Calculated properties

We ran r2SCAN on a neutral missing B atom (VB) (site 1 of 2) in Ga2BP3 [P3m1] (supercell size: 48 atoms, reference: pure elements) (remark: doubtful) and found that its formation energy E_f is 1.99 eV.
When a neutral missing Se atom (VSe) (site 2 of 6) in Ga2Al2TeSe3 [P3m1] (supercell size: 48 atoms, reference: pure elements) is calculated with vdW-DF2 (remark: doubtful: it includes the strain energy of another functional's geometry), the formation energy E_f is 2.13 eV.
We ran r2SCAN on a neutral missing Se atom (VSe) in Ba2GeTe2Se2 [P21/m] (selenium-rich environment) and found that its formation energy E_f is 1.81 eV.
We ran r2SCAN on a neutral O vacancy in CaO3 [Aea2] (site 4a at 0 0 0.47, O-rich) and found that its formation energy E_f is 0.28 eV.
When a neutral missing Co atom (VCo) in Co3Si (cobalt silicide) [P63/mmc] (cobalt-rich environment) is calculated with r2SCAN, the formation energy E_f is 1.03 eV.
We ran r²SCAN+D3(BJ)-ATM on neutral antisite Rh on the Hf sublattice (RhHf) in Hf-Ir-Rh compound HfIrRh2 [P4/mmm] (supercell size: 32 atoms, reference: pure elements) and found that its formation energy E_f is 3.52 eV.
We ran r2SCAN on a neutral native C interstitial (C_i) in Si4CGe3 [C2] (supercell size: 64 atoms, reference: pure elements) and found that its formation energy E_f is 2.85 eV.
When a neutral Sn-on-Pd antisite (site 1 of 4) in Pd9AuSn2 [P4/mmm] (24-atom cell, from the pure elements) is calculated with MS1 (remark: doubtful: it includes the strain energy of another functional's geometry), the formation energy E_f is -1.90 eV.
We ran TM on neutral antisite Si on the Li sublattice (SiLi) in Li2BaSiTe4 [I-42m] (supercell size: 32 atoms, reference: pure elements) (remark: doubtful: it includes the strain energy of another functional's geometry) and found that its formation energy E_f is 3.60 eV.
We ran r2SCAN on a neutral Ga vacancy in Fe2VGa [Fm-3m] (Ga-rich) (remark: ends as Fe on Ga's site beside a vacancy of Fe) and found that its formation energy E_f is 2.60 eV.
We ran BLYP on a neutral Ir-on-Si antisite in Ca2Ir3Si [R-3m] (24-atom cell, from the pure elements) (remark: doubtful: it includes the strain energy of another functional's geometry) and found that its formation energy E_f is 0.97 eV.
We ran PBEsol on neutral antisite Ag on the Al sublattice (AgAl) (next to 2 Ag, 6 Al and 4 Cu) in Ag-Cu-Al compound Ag2CuAl2 [Imm2] (supercell size: 35 atoms, reference: pure elements) (remark: doubtful) and found that its formation energy E_f is 0.32 eV.
When a neutral missing Al atom (VAl) in Hf3AlC2 MAX phase (aluminum-rich environment) is calculated with r2SCAN, the formation energy E_f is 2.86 eV.
When a neutral missing Zn atom (VZn) in Ca4ZnO5 (calcium zinc oxide) [I4] (zinc-rich environment) is calculated with r2SCAN, the formation energy E_f is 4.97 eV.
We ran r2SCAN on a neutral missing Sb atom (VSb) in SrScSb (strontium scandium antimonide) [I4/mmm] (supercell size: 30 atoms, reference: pure elements) and found that its formation energy E_f is 4.45 eV.
When a neutral missing O atom (VO) (site 5 of 6) in Al4GeSiO10 [Amm2] (supercell size: 48 atoms, reference: pure elements) is calculated with HSE06, the formation energy E_f is 5.01 eV.